Computed values

- TaLi11RbSb3S16 (space group P-1): DFT (PBEsol) cell volume V (64 atoms) 1473 Å³
- Cu4Rh3Zr2 (space group C2/m): r2SCAN meta-GGA cell volume V (18 atoms) 259.4 Å³
- W2InYN6 (space group Pbca): r2SCAN+rVV10 cell volume V 1135 Å³, number of atoms in the cell 80, volume per atom 14.19 Å³
- ZrTa2C3 (space group P4/nmm): HSE06 hybrid DFT cell volume V (12 atoms) 138.9 Å³